## C$_{10}$H$_8$N$_4$O$_2$ (P$\bar{1}$)
r2SCAN+rVV10 results
shear modulus: 5.8 GPa
tensile modulus: 15.0 GPa
lateral contraction ratio ν: 0.30
density: 1.53 g cm⁻³
bulk modulus −V(∂P/∂V): 11.2 GPa
universal elastic anisotropy (A$_U$): 3.3

## Y$_2$PdPt$_3$In$_2$ (P3m1)
DFT (r2SCAN) results
shear modulus: 39.3 GPa
tensile modulus: 107 GPa
lateral contraction ratio ν: 0.36
density: 11.3 g cm⁻³
bulk modulus −V(∂P/∂V): 127 GPa
universal elastic anisotropy (A$_U$): 0.12

## Li$_4$TcH$_5$ (I4/m)
DFT (r2SCAN) results
shear modulus: 37.5 GPa
tensile modulus: 91.1 GPa
lateral contraction ratio ν: 0.22
density: 2.69 g cm⁻³
bulk modulus −V(∂P/∂V): 51.0 GPa
universal elastic anisotropy (A$_U$): 2.9

## Pt$_9$Sn$_2$Ge (P4/mmm)
DFT (r2SCAN) results
shear modulus: 57.4 GPa
tensile modulus: 159 GPa
lateral contraction ratio ν: 0.38
density: 17.9 g cm⁻³
bulk modulus −V(∂P/∂V): 224 GPa
universal elastic anisotropy (A$_U$): 0.33

## TlNdMo2O8 (P4/nnc)
DFT (r2SCAN) results
shear modulus: 29.0 GPa
tensile modulus: 73.5 GPa
lateral contraction ratio ν: 0.27
density: 5.86 g cm⁻³
bulk modulus −V(∂P/∂V): 51.3 GPa
universal elastic anisotropy (A$_U$): 0.38

## Ge2TeS (R-3m)
DFT (r2SCAN) results
shear modulus: 46 GPa
tensile modulus: 110 GPa

## La$_2$Ir$_5$Ga$_2$ (R$\bar{3}$m)
DFT (r2SCAN) results
shear modulus: 79.9 GPa
tensile modulus: 210 GPa
lateral contraction ratio ν: 0.31
density: 14 g cm⁻³
bulk modulus −V(∂P/∂V): 185 GPa
universal elastic anisotropy (A$_U$): 0.16

## La2MnPd4As3 (P-4m2)
DFT (r2SCAN) results
shear modulus: 32.2 GPa
tensile modulus: 87.9 GPa
lateral contraction ratio ν: 0.37
density: 8.32 g cm⁻³
bulk modulus −V(∂P/∂V): 109 GPa
universal elastic anisotropy (A$_U$): 0.78

## MgCd$_2$O$_3$ (P$\bar{3}$m1)
DFT (r2SCAN) results
shear modulus: 66.5 GPa
tensile modulus: 174 GPa
lateral contraction ratio ν: 0.31
density: 6.97 g cm⁻³
bulk modulus −V(∂P/∂V): 151 GPa
universal elastic anisotropy (A$_U$): 0.04

## Cu$_2$Al$_2$SeS$_3$ (C2)
DFT (r2SCAN) results
shear modulus: 37 GPa
tensile modulus: 96 GPa

## Cr$_5$Te$_4$Se$_4$ (C2/m)
DFT (r2SCAN) results
shear modulus: 25.8 GPa
tensile modulus: 66.1 GPa
lateral contraction ratio ν: 0.28
density: 5.93 g cm⁻³
bulk modulus −V(∂P/∂V): 49.0 GPa
universal elastic anisotropy (A$_U$): 0.42

## NaTcO(AsO$_4$) (C2/c)
DFT (r2SCAN) results
shear modulus: 51 GPa
tensile modulus: 129 GPa

## LaYAgAl (P4mm)
DFT (r2SCAN) results
shear modulus: 27.6 GPa
tensile modulus: 71.7 GPa
lateral contraction ratio ν: 0.30
density: 5.88 g cm⁻³
bulk modulus −V(∂P/∂V): 58.2 GPa
universal elastic anisotropy (A$_U$): 0.75

## Ti$_2$PtCu$_2$AuZn$_2$ (P$\bar{4}$m2)
DFT (r2SCAN) results
shear modulus: 32.5 GPa
tensile modulus: 91.3 GPa
lateral contraction ratio ν: 0.41
density: 10.7 g cm⁻³
bulk modulus −V(∂P/∂V): 160 GPa
universal elastic anisotropy (A$_U$): 9.7

## Pt$_6$ZnAl (P4/mmm)
DFT (r2SCAN) results
shear modulus: 88.2 GPa
tensile modulus: 236 GPa
lateral contraction ratio ν: 0.34
density: 17.8 g cm⁻³
bulk modulus −V(∂P/∂V): 242 GPa
universal elastic anisotropy (A$_U$): 0.46

## Sr$_2$ScAsO$_6$ (Fm$\bar{3}$m)
DFT (r2SCAN) results
shear modulus: 113 GPa
tensile modulus: 279 GPa
lateral contraction ratio ν: 0.23
density: 5.45 g cm⁻³
bulk modulus −V(∂P/∂V): 172 GPa
universal elastic anisotropy (A$_U$): 0.00

## La$_2$Al$_2$Si (Cmcm)
DFT (r2SCAN) results
shear modulus: 47.5 GPa
tensile modulus: 116 GPa
lateral contraction ratio ν: 0.22
density: 4.67 g cm⁻³
bulk modulus −V(∂P/∂V): 68.2 GPa
universal elastic anisotropy (A$_U$): 0.22

## ZrSnS$_4$ (Pmn2$_1$)
r2SCAN+rVV10 results
shear modulus: 20.1 GPa
tensile modulus: 50.5 GPa
lateral contraction ratio ν: 0.26
density: 4.02 g cm⁻³
bulk modulus −V(∂P/∂V): 26.4 GPa
universal elastic anisotropy (A$_U$): 5.0

## TiIr$_2$ (Cmmm)
DFT (r2SCAN) results
shear modulus: 141 GPa
tensile modulus: 364 GPa
lateral contraction ratio ν: 0.29
density: 16.5 g cm⁻³
bulk modulus −V(∂P/∂V): 287 GPa
universal elastic anisotropy (A$_U$): 0.56

## YMnTeO$_6$ (C2/c)
r2SCAN+U results
shear modulus: 70.2 GPa
tensile modulus: 182 GPa
lateral contraction ratio ν: 0.30
density: 5.44 g cm⁻³
bulk modulus −V(∂P/∂V): 147 GPa
universal elastic anisotropy (A$_U$): 0.66

## antiperovskite Mg$_3$PN
r2SCAN+rVV10 results
shear modulus: 87 GPa
tensile modulus: 203 GPa

## BiMg$_2$O$_4$ (Fd$\bar{3}$m)
DFT (r2SCAN) results
shear modulus: 44 GPa
tensile modulus: 119 GPa

## Y$_2$TaPt$_4$Si$_3$ (P$\bar{4}$m2)
DFT (r2SCAN) results
shear modulus: 46.6 GPa
tensile modulus: 128 GPa
lateral contraction ratio ν: 0.37
density: 11.3 g cm⁻³
bulk modulus −V(∂P/∂V): 169 GPa
universal elastic anisotropy (A$_U$): 0.92

## SrPdIn$_3$ (I4mm)
DFT (r2SCAN) results
shear modulus: 19 GPa
tensile modulus: 52 GPa

## Co2In2O7 (I41/amd)
r2SCAN+U results
shear modulus: 100 GPa
tensile modulus: 262 GPa
lateral contraction ratio ν: 0.30
density: 6.84 g cm⁻³
bulk modulus −V(∂P/∂V): 222 GPa
universal elastic anisotropy (A$_U$): 0.09

## Sr$_2$Pt$_3$AgSi$_4$ (P$\bar{4}$m2)
DFT (r2SCAN) results
shear modulus: 50.1 GPa
tensile modulus: 132 GPa
lateral contraction ratio ν: 0.31
density: 8.71 g cm⁻³
bulk modulus −V(∂P/∂V): 118 GPa
universal elastic anisotropy (A$_U$): 0.40

## BaAu2SiS4 (I222)
DFT (r2SCAN) results
shear modulus: 12 GPa
tensile modulus: 32 GPa

## ScNiZn2 (Cmcm)
DFT (r2SCAN) results
shear modulus: 32.0 GPa
tensile modulus: 87.3 GPa
lateral contraction ratio ν: 0.37
density: 6.46 g cm⁻³
bulk modulus −V(∂P/∂V): 108 GPa
universal elastic anisotropy (A$_U$): 3.4

## La$_4$Ti$_5$Si$_4$O$_{22}$ (C2/m)
r2SCAN+U results
shear modulus: 72.6 GPa
tensile modulus: 188 GPa
lateral contraction ratio ν: 0.30
density: 4.89 g cm⁻³
bulk modulus −V(∂P/∂V): 155 GPa
universal elastic anisotropy (A$_U$): 0.34

## Sr$_3$Ir$_2$As$_4$ (C2/m)
DFT (r2SCAN) results
shear modulus: 27.8 GPa
tensile modulus: 70.3 GPa
lateral contraction ratio ν: 0.27
density: 7.36 g cm⁻³
bulk modulus −V(∂P/∂V): 46.1 GPa
universal elastic anisotropy (A$_U$): 2.3

## Bi$_3$InS$_6$ (R3m)
r2SCAN+rVV10 results
shear modulus: 16.5 GPa
tensile modulus: 43.0 GPa
lateral contraction ratio ν: 0.30
density: 6.16 g cm⁻³
bulk modulus −V(∂P/∂V): 30.9 GPa
universal elastic anisotropy (A$_U$): 0.86

## Ba$_6$Sn$_7$S$_{20}$ (C2/c)
r2SCAN+rVV10 results
shear modulus: 17.9 GPa
tensile modulus: 46.1 GPa
lateral contraction ratio ν: 0.29
density: 4.22 g cm⁻³
bulk modulus −V(∂P/∂V): 35.4 GPa
universal elastic anisotropy (A$_U$): 0.12
experiment: Ba6Sn7S20 (monoclinic): density 4.236 g/cm³ (single crystal, X-ray diffraction)